First-principles data

## YScIrO6 (P-31c)
r²SCAN results
S_vib(50 K): 10.8 J/(mol K)
S_vib(100 K): 41.4 J/(mol K)
S_vib(200 K): 109.8 J/(mol K)
S_vib(298 K): 171.0 J/(mol K)
S_vib(600 K): 305.1 J/(mol K)
S_vib(1000 K): 414.9 J/(mol K)

## AlAuTe2 (Ibam, No. 72)
r2SCAN+rVV10 results
S_vib(50 K): 42.0 J/(mol K)
S_vib(100 K): 82.8 J/(mol K)
S_vib(200 K): 138.4 J/(mol K)
S_vib(298 K): 175.2 J/(mol K)
S_vib(600 K): 242.8 J/(mol K)
S_vib(1000 K): 293.2 J/(mol K)

## Ag4MnSb2S6 (P21/c)
r²SCAN results
S_vib(50 K): 101 J/(mol K)
S_vib(100 K): 221 J/(mol K)
S_vib(200 K): 396 J/(mol K)
S_vib(298 K): 515 J/(mol K)
S_vib(600 K): 733 J/(mol K)
S_vib(1000 K): 898 J/(mol K)

## manganese(II) metaphosphate (MnP2O6) (C2/c, No. 15)
r2SCAN+U results
S_vib(50 K): 9.9 J/(mol K)
S_vib(100 K): 36.0 J/(mol K)
S_vib(200 K): 92.7 J/(mol K)
S_vib(298 K): 143.1 J/(mol K)
S_vib(600 K): 261.0 J/(mol K)
S_vib(1000 K): 364.5 J/(mol K)

## CaH2P4O12 (P21/c)
r²SCAN results
S_vib(50 K): 27 J/(mol K)
S_vib(100 K): 82 J/(mol K)
S_vib(200 K): 192 J/(mol K)
S_vib(298 K): 287 J/(mol K)
S_vib(600 K): 517 J/(mol K)
S_vib(1000 K): 726 J/(mol K)

## AgInMn2Te4 (I-42m, No. 121)
r2SCAN+rVV10 results
S_vib(50 K): 76.0 J/(mol K)
S_vib(100 K): 163.2 J/(mol K)
S_vib(200 K): 283.2 J/(mol K)
S_vib(298 K): 359.2 J/(mol K)
S_vib(600 K): 496.0 J/(mol K)
S_vib(1000 K): 597.6 J/(mol K)

## calcium tantalum oxynitride (CaTaO2N) (Pmc21, No. 26)
r²SCAN results
S_vib(50 K): 6.0 J/(mol K)
S_vib(100 K): 25.0 J/(mol K)
S_vib(200 K): 67.0 J/(mol K)
S_vib(298 K): 102.5 J/(mol K)
S_vib(600 K): 178.0 J/(mol K)
S_vib(1000 K): 238.5 J/(mol K)

## CrO6TbTe (P-31c, No. 163)
r2SCAN+U results
S_vib(50 K): 9.9 J/(mol K)
S_vib(100 K): 36.9 J/(mol K)
S_vib(200 K): 99.0 J/(mol K)
S_vib(298 K): 156.6 J/(mol K)
S_vib(600 K): 288.0 J/(mol K)
S_vib(1000 K): 396.0 J/(mol K)

## P6Sr3UY2 (C2/m, No. 12)
r2SCAN+rVV10 results
S_vib(50 K): 31 J/(mol K)
S_vib(100 K): 114 J/(mol K)
S_vib(200 K): 266 J/(mol K)
S_vib(298 K): 373 J/(mol K)
S_vib(600 K): 574 J/(mol K)
S_vib(1000 K): 725 J/(mol K)

## NaAuO2 (Cmcm)
r²SCAN results
S_vib(50 K): 12.8 J/(mol K)
S_vib(100 K): 34.8 J/(mol K)
S_vib(200 K): 73.6 J/(mol K)
S_vib(298 K): 103.6 J/(mol K)
S_vib(600 K): 165.2 J/(mol K)
S_vib(1000 K): 214.4 J/(mol K)

## gadolinium iridate (Gd2Ir2O7) (Fd-3m, No. 227)
r²SCAN results
S_vib(50 K): 19 J/(mol K)
S_vib(100 K): 62 J/(mol K)
S_vib(200 K): 151 J/(mol K)
S_vib(298 K): 228 J/(mol K)
S_vib(600 K): 394 J/(mol K)
S_vib(1000 K): 527 J/(mol K)

## AgBS2 (I-42d, No. 122)
r²SCAN results
S_vib(50 K): 15.2 J/(mol K)
S_vib(100 K): 36.4 J/(mol K)
S_vib(200 K): 74.0 J/(mol K)
S_vib(298 K): 103.6 J/(mol K)
S_vib(600 K): 165.2 J/(mol K)
S_vib(1000 K): 214.4 J/(mol K)

## FeTeTi (F-43m, No. 216)
r²SCAN results
S_vib(50 K): 4.2 J/(mol K)
S_vib(100 K): 20.1 J/(mol K)
S_vib(200 K): 54.3 J/(mol K)
S_vib(298 K): 80.1 J/(mol K)
S_vib(600 K): 129.9 J/(mol K)
S_vib(1000 K): 167.4 J/(mol K)

## Co3MnTe4 (P-43m, No. 215)
r²SCAN results
S_vib(50 K): 51.2 J/(mol K)
S_vib(100 K): 128.8 J/(mol K)
S_vib(200 K): 243.2 J/(mol K)
S_vib(298 K): 318.4 J/(mol K)
S_vib(600 K): 454.4 J/(mol K)
S_vib(1000 K): 556.0 J/(mol K)

## half-Heusler NiSbTi
r²SCAN results
S_vib(50 K): 7.8 J/(mol K)
S_vib(100 K): 30.6 J/(mol K)
S_vib(200 K): 70.5 J/(mol K)
S_vib(298 K): 97.5 J/(mol K)
S_vib(600 K): 148.2 J/(mol K)
S_vib(1000 K): 186.0 J/(mol K)

## Al2AsP (P-4m2, No. 115)
r²SCAN results
S_vib(50 K): 6.0 J/(mol K)
S_vib(100 K): 24.0 J/(mol K)
S_vib(200 K): 62.0 J/(mol K)
S_vib(298 K): 93.6 J/(mol K)
S_vib(600 K): 157.2 J/(mol K)
S_vib(1000 K): 207.2 J/(mol K)

## MoPZr (P-62m, No. 189)
r²SCAN results
S_vib(50 K): 3.0 J/(mol K)
S_vib(100 K): 17.1 J/(mol K)
S_vib(200 K): 49.5 J/(mol K)
S_vib(298 K): 74.4 J/(mol K)
S_vib(600 K): 123.6 J/(mol K)
S_vib(1000 K): 161.1 J/(mol K)

## BaGaAlS4 (P4/nbm)
r2SCAN+rVV10 results
S_vib(50 K): 23.8 J/(mol K)
S_vib(100 K): 68.6 J/(mol K)
S_vib(200 K): 147.7 J/(mol K)
S_vib(298 K): 205.8 J/(mol K)
S_vib(600 K): 319.9 J/(mol K)
S_vib(1000 K): 407.4 J/(mol K)

## Ba2BeP2 (Ibam)
r2SCAN+rVV10 results
S_vib(50 K): 23.0 J/(mol K)
S_vib(100 K): 61.0 J/(mol K)
S_vib(200 K): 121.5 J/(mol K)
S_vib(298 K): 164.5 J/(mol K)
S_vib(600 K): 247.0 J/(mol K)
S_vib(1000 K): 310.0 J/(mol K)

## BaCa4Cu2N4 (P4/ncc, No. 130)
r²SCAN results
S_vib(50 K): 24 J/(mol K)
S_vib(100 K): 82 J/(mol K)
S_vib(200 K): 196 J/(mol K)
S_vib(298 K): 284 J/(mol K)
S_vib(600 K): 459 J/(mol K)
S_vib(1000 K): 595 J/(mol K)

## KGaCr2O8 (C2/m)
r²SCAN results
S_vib(50 K): 26 J/(mol K)
S_vib(100 K): 79 J/(mol K)
S_vib(200 K): 178 J/(mol K)
S_vib(298 K): 256 J/(mol K)
S_vib(600 K): 427 J/(mol K)
S_vib(1000 K): 570 J/(mol K)

## filled skutterudite BaGe12Pt4
r²SCAN results
S_vib(50 K): 80 J/(mol K)
S_vib(100 K): 241 J/(mol K)
S_vib(200 K): 486 J/(mol K)
S_vib(298 K): 644 J/(mol K)
S_vib(600 K): 935 J/(mol K)
S_vib(1000 K): 1149 J/(mol K)

## CaF5V (C2/c, No. 15)
r2SCAN+U results
S_vib(50 K): 14.0 J/(mol K)
S_vib(100 K): 47.6 J/(mol K)
S_vib(200 K): 116.2 J/(mol K)
S_vib(298 K): 170.1 J/(mol K)
S_vib(600 K): 280.0 J/(mol K)
S_vib(1000 K): 366.8 J/(mol K)

## Na2S6Sn2Zn (Fdd2, No. 43)
r2SCAN+rVV10 results
S_vib(50 K): 53 J/(mol K)
S_vib(100 K): 135 J/(mol K)
S_vib(200 K): 271 J/(mol K)
S_vib(298 K): 367 J/(mol K)
S_vib(600 K): 550 J/(mol K)
S_vib(1000 K): 688 J/(mol K)